First-principles data

FrYTe₂ (space group R3̄m); HSE06; computed minimum direct band gap 2.40 eV; computed band gap including spin-orbit coupling 1.62 eV; computed minimum vertical band gap in the presence of SOC 2.09 eV
KCoBr₂F (space group P2₁/m); HSE06; computed minimum direct band gap 4.16 eV
C₈H₆CrO₃ (space group P2₁/c); HSE06; computed minimum direct band gap 4.82 eV; computed band gap including spin-orbit coupling 4.82 eV
K₃PrY₂Te₆ (space group C2/m); r2SCAN+rVV10 (remark: 4f levels left out); computed minimum direct band gap 2.14 eV; computed band gap including spin-orbit coupling 1.28 eV; computed minimum vertical band gap in the presence of SOC 2.02 eV
AgMo₃O₆(PO₄)₂ (space group P2₁/m); HSE06; computed minimum direct band gap 2.35 eV
C₁₂H₆F₄ (space group P1̄); r2SCAN+rVV10; computed minimum direct band gap 2.89 eV
C10H5F3N4S (space group P-1); r2SCAN+rVV10; computed minimum direct band gap 2.60 eV
TlMnSbS₃ (space group P2₁/m); HSE06; computed minimum direct band gap 1.96 eV; computed band gap including spin-orbit coupling 1.85 eV
Li₃CaCrN₃ (space group R3̄); HSE06; computed minimum direct band gap 1.90 eV
ZnInVCl6 (space group C2); HSE06; computed minimum direct band gap 1.73 eV
RbCoBr₃ (space group P6₃/mmc); HSE06; computed minimum direct band gap 3.71 eV
Ba₃U₂P₂O₅ (space group I4/mmm); HSE06; computed minimum direct band gap 1.54 eV
NiB₄O₇ (space group P6₅22); HSE06; computed minimum direct band gap 5.10 eV
Sr₃Lu₄O₉ (space group R3); HSE06; computed minimum direct band gap 5.00 eV
C₂₈H₁₈N₄O₄S₄ (space group P1̄); HSE06; computed minimum direct band gap 2.06 eV; computed band gap including spin-orbit coupling 1.89 eV
In₂VBr₆ (space group R3); HSE06; computed minimum direct band gap 2.68 eV